We ran r²SCAN on Ta2MoSi5C8 (space group R3m, #160) and found that its density is 6.190 g cm⁻³, its average distance from each atom to its closest neighbor is 1.932 Å, its a-axis lattice constant is 3.147 Å, its length of lattice vector c is 65.13 Å and its mean bond length between the Ta site and its 4 nearest neighbours is 2.072 Å.

When full-Heusler Pd2MnSn is calculated with r²SCAN, the density is 9.81 g cm⁻³, the energy relative to competing phases is -4 meV/atom, the E_coh per atom is 4.19 eV per atom and the N(EF) is 0.38 per eV per atom.